Simulation summary

| Compound | Symmetry | Functional | Cell volume (Z = 4) [Å³] |
|---|---|---|---|
| La3Au3Sb4 | #220 | r2SCAN | 1064 |